DFT results

We ran HSE06 on ordered Ga0.5Al0.5N (space group R3m, rhombohedral) (+2% biaxial strain in the (10-10) plane) and found that its calculated smallest direct gap is 3.540 eV.
We ran r²SCAN on Pd4Cu3Sn (space group P4/mmm, tetragonal) and found that its states at Fermi level with spin-orbit coupling is 0.28 per eV per atom.